When BaLaAu3 [Cmcm] is calculated with r²SCAN, the unit cell volume is 566.8 Å³ and the number of formula units Z is 4.
When cubic perovskite barium metastannate is calculated with LAK, the unit cell volume (Z = 1) is 72.32 Å³.